First-principles data

DFT (r2SCAN) run on rhombohedral Ca2Ir3Zn in R-3m, #166 finished: ρλ along the worst axis = 21.2 ×10⁻¹⁶ Ω m²
DFT (r2SCAN) run on triclinic Co5Ni4Ir in P1, #1 finished: ρλ along the worst axis = 12.8 ×10⁻¹⁶ Ω m², degree of transport spin polarisation = 64 %
DFT (r2SCAN) run on YMg5Rh2 in Immm finished: ρλ along the worst axis = 19.6 ×10⁻¹⁶ Ω m²
DFT (r2SCAN) run on Zr6Sn2Si in P-62m finished: ρλ along the worst axis = 80.9 ×10⁻¹⁶ Ω m²
DFT (r2SCAN) run on monoclinic HfAg5 in C2/m, #12 finished: ρλ along the worst axis = 19.3 ×10⁻¹⁶ Ω m²
DFT (r2SCAN) run on rhombohedral Ca4MgZn3 in R-3m, #166 finished: ρλ along the worst axis = 13.1 ×10⁻¹⁶ Ω m²
DFT (r2SCAN) run on trigonal Y2CuIn3 in P3m1, #156 finished: ρλ along the worst axis = 122 ×10⁻¹⁶ Ω m²
DFT (r2SCAN) run on tetragonal RhIrIn2 in P4/mmm, #123 finished: ρλ along the worst axis = 18.8 ×10⁻¹⁶ Ω m²
DFT (r2SCAN) run on ScPd4In in C2/m finished: ρλ along the worst axis = 18.1 ×10⁻¹⁶ Ω m²
DFT (r2SCAN) run on orthorhombic Mg6GaSi2 in Immm, #71 finished: ρλ along the worst axis = 22.3 ×10⁻¹⁶ Ω m²
DFT (r2SCAN) run on CaPdAl in Pnma finished: ρλ along the worst axis = 42.5 ×10⁻¹⁶ Ω m²
DFT (r2SCAN) run on rhombohedral LiBa3PtO6 in R-3c, #167 finished: ρλ along the worst axis = 96.0 ×10⁻¹⁶ Ω m², degree of transport spin polarisation = -100 %